At the MACE-MPA-0 (machine-learned potential) level, trigonal LaYPd2Ga2 in #164 shows a min. optical phonon freq. at Γ (imag. as negative) of 60.51 cm⁻¹.
According to HSE06, orthorhombic Ba2TiSe3S in #71 has a computed minimum vertical gap between the valence and conduction bands of 0.49 eV, a computed band gap with SOC of 0.37 eV and a computed min. direct gap (incl. SOC) of 0.37 eV.
According to r2SCAN, rhombohedral PdTi4Se8 in #166 has a ΔH_f of -1.13 eV/atom.
At the r2SCAN+rVV10 level, Ca5In2Sb6 in Pbam (at 600 K) shows a cubic anharmonic force as a percentage of the harmonic force at classical thermal displacements of 29, a four-phonon percentage of the total scattering rate of heat-carrying phonons of 14 and a wave-like tunneling share of κ_L in percent of 25.
At the r2SCAN+rVV10 level, rhombohedral K5CuP2 in #166 shows a computed band gap of 1.45 eV.
According to r2SCAN, tetragonal Ca4Mg3Ag in #123 has a modulus of rigidity (G) of 14.6 GPa, an E of 37.5 GPa, a Poisson coefficient of 0.28, a density of 2.39 g/cm^3, a bulk modulus of elasticity of 29.0 GPa and a universal anisotropy index A^U of 1.7.
According to r2SCAN, tetragonal V5Mo2Ir in #139 has an absorption cross section per unit volume of a small sphere in water from 400 to 700 nm of 9.2 μm²/μm³ and an absorption cross section per unit volume of a small sphere in water from 700 to 1350 nm of 3.4 μm²/μm³.
At the PBEsol level, SrTa2S5O in Cm (-1% uniaxial strain along [001]) (remark: doubtful) shows a mean clamped-ion dielectric constant of 8.668 and an isotropically averaged refractive index n(λ → ∞) of 2.944.
According to r2SCAN+rVV10, Fe3Zn3As4 in Im-3m has a volume of 15.2 Å³/atom.
At the r2SCAN level, hexagonal Y3InN2 in #194 shows a worst-axis resistivity scaling figure of merit ρ_0 × λ of 187 ×10⁻¹⁶ Ω m².
At the r2SCAN level, orthorhombic AlB4P5 in #44 shows a density of 2.832 g/cm^3, a mean NN distance of 2.010 Å, a unit-cell edge length a of 3.310 Å, a unit-cell edge length b of 16.81 Å, a lattice constant c of 4.745 Å and a first-shell ⟨d⟩ at the P site of 1.999 Å.
According to r2SCAN with HSE06 band edges, a substitutional nitrogen impurity at the oxygen site in zinc silicate-III (site 4c at 0.06 0.25 0.24, in the growth that favours it most) has a formation energy (E_F = E_g/2) of 2.15 eV.